With r²SCAN, we obtain for IrCu2Zn5 [#139] an elastic constant C11 of 212 GPa, an elastic constant C12 of 97.3 GPa, an elastic constant C13 of 141 GPa, an elastic constant C33 of 173 GPa, an elastic constant C44 of 106 GPa and an elastic constant C66 of 55.9 GPa.
With r²SCAN+rVV10, we obtain for AgBi2Se4 [#12] an elastic constant C44 of 16.6 GPa, an elastic constant C55 of 13.4 GPa, an elastic constant C66 of 5.0 GPa, an elastic constant C15 of -6.3 GPa, an elastic constant C25 of -5.7 GPa and an elastic constant C35 of -11.2 GPa.
Calculations on henmilite Ca2Cu[B(OH)4]2(OH)4 [P-1] with r²SCAN yield an elastic constant C11 of 81.4 GPa, an elastic constant C12 of 24.0 GPa, an elastic constant C13 of 29.6 GPa, an elastic constant C22 of 89.4 GPa, an elastic constant C23 of 26.6 GPa and an elastic constant C33 of 87.7 GPa.
With r²SCAN, we obtain for Sr2Pd2Ga3 [#12] an elastic constant C44 of 41.8 GPa, an elastic constant C55 of 13.2 GPa, an elastic constant C66 of 7.0 GPa, an elastic constant C15 of -11.0 GPa, an elastic constant C25 of 4.9 GPa and an elastic constant C35 of 4.1 GPa.
Calculations on C7H7N5O2S [#2] with r²SCAN+rVV10 yield an elastic constant C11 of 23.8 GPa, an elastic constant C12 of 5.0 GPa, an elastic constant C13 of 8.6 GPa, an elastic constant C22 of 35.9 GPa, an elastic constant C23 of 3.1 GPa and an elastic constant C33 of 24.5 GPa.
With r²SCAN, we obtain for ScNb2Ga4 [#139] an elastic constant C11 of 211 GPa, an elastic constant C12 of 107 GPa, an elastic constant C13 of 73.4 GPa, an elastic constant C33 of 239 GPa, an elastic constant C44 of 68.1 GPa and an elastic constant C66 of 129 GPa.
Calculations on Pt9Ga2Sb [#123] with r²SCAN yield an elastic constant C11 of 306 GPa, an elastic constant C12 of 193 GPa, an elastic constant C13 of 192 GPa, an elastic constant C33 of 302 GPa, an elastic constant C44 of 72.8 GPa and an elastic constant C66 of 73.2 GPa.
With r²SCAN+rVV10, we obtain for NH4C2HO4 [#14] an elastic constant C11 of 38.2 GPa, an elastic constant C12 of 24.5 GPa, an elastic constant C13 of 29.0 GPa, an elastic constant C22 of 56.6 GPa, an elastic constant C23 of 19.6 GPa and an elastic constant C33 of 33.7 GPa.
With r²SCAN, we obtain for Y2Ru2Si2C [#12] an elastic constant C44 of 75.0 GPa, an elastic constant C55 of 81.8 GPa, an elastic constant C66 of 103 GPa, an elastic constant C15 of -20.2 GPa, an elastic constant C25 of 2.6 GPa and an elastic constant C35 of 25.2 GPa.
With r²SCAN, we obtain for Rb3In(IO3)6 [P-1] an elastic constant C24 of 2.6 GPa, an elastic constant C25 of -2.4 GPa, an elastic constant C26 of 1.6 GPa, an elastic constant C34 of -0.3 GPa, an elastic constant C35 of 1.3 GPa and an elastic constant C36 of 6.1 GPa.
With r²SCAN+U, we obtain for Mg14CoVO16 [#47] an elastic constant C44 of 143 GPa, an elastic constant C55 of 144 GPa and an elastic constant C66 of 142 GPa.
Calculations on Sc6Mg5Bi [#65] with r²SCAN yield an elastic constant C44 of 54.0 GPa, an elastic constant C55 of 55.3 GPa and an elastic constant C66 of 4.8 GPa.
With r²SCAN+rVV10, we obtain for C14H12CuN4O4 [#14] an elastic constant C11 of 63.2 GPa, an elastic constant C12 of 5.3 GPa, an elastic constant C13 of 38.5 GPa, an elastic constant C22 of 18.6 GPa, an elastic constant C23 of 8.5 GPa and an elastic constant C33 of 36.0 GPa.
Calculations on C8H18Cl2N2O2Zn [#2] with r²SCAN+rVV10 yield an elastic constant C11 of 36.1 GPa, an elastic constant C12 of 7.8 GPa, an elastic constant C13 of 5.8 GPa, an elastic constant C22 of 20.8 GPa, an elastic constant C23 of 13.4 GPa and an elastic constant C33 of 21.9 GPa.
With r²SCAN, we obtain for Cu2GaAlS4 [#82] an elastic constant C16 of 0.3 GPa.
With r²SCAN, we obtain for gallium metaphosphate [#9] an elastic constant C46 of -0.2 GPa.